1. tetragonal barium titanate in P4mm, oxygen-site phosphorus (PO), 1b (0.5, 0.5, 0.04): DD-RSH-CAM (remark: further charges may be stable; By its imaginary polar vibration the perfect crystal would distort at 0 K, and these numbers are for the undistorted form) (-1/+3) defect level above the top of the valence band 3.16 eV, (-1/+3) defect level below the bottom of the conduction band 1.18 eV